rhombohedral Zr4NbCN4 in R3m, No. 160 was studied in PBEsol, where its cell volume V (hexagonal axes, 30 atoms) equals 351.3 Å³. Within PBEsol, rhombohedral HfTiNi3W in R3m, No. 160 is found to have a cell volume V (hexagonal axes) of 250.4 Å³, a number of atoms in the cell of 18 and a volume per atom of 13.91 Å³. Within PBEsol, cubic PbCl3 in Fm-3m, No. 225 is found to have a cell volume V (Z = 8) of 1212 Å³. monoclinic Ba2Sb2Se5 in P2_1/c, No. 14 was studied in PBEsol, where its cell volume V (18 atoms) equals 557.6 Å³. monoclinic SrCaMgTeO6 in Cm, No. 8 was studied in SevenNet-0+D3(BJ) (machine-learned potential), where its cell volume V equals 244.4 Å³, its number of atoms in the cell equals 20 and its volume per atom equals 12.22 Å³. tetragonal CSe2 in P4_2/mnm, No. 136 was studied in r2SCAN+rVV10, where its cell volume V equals 182.5 Å³ and its number of formula units Z equals 2. Within EAM (force field), FePtPdNi5 in P4/mmm is found to have a cell volume V (Z = 1) of 94.57 Å³ and a volume per atom of 11.82 Å³. Within r²SCAN, LaCrReO6 in F-43m is found to have a cell volume V of 446.4 Å³, a number of atoms in the cell of 36 and a volume per atom of 12.40 Å³.